First-principles data

Formula & Space group & Theory & Result \\
\hline
WPt & #51 & r²SCAN & interband ε_2 averaged over 800–2500 nm 34 \\
K4HfSb2F14 & #2 & r²SCAN & formation energy per atom -3.2 eV/atom \\